1. monoclinic HfO₂ (P2₁/c, No. 14), substitutional yttrium on the hafnium site adjacent to an interstitial fluorine atom: hybrid DFT (HSE06) (remark: Y_Hf–F_i can rearrange into a lower defect; F_i can rearrange into a lower defect) binding energy (energy cost of separating the pair) for Fermi level in the middle of the gap 0.24 eV, binding energy (energy cost of separating the pair) for Fermi level at the conduction band minimum 0.24 eV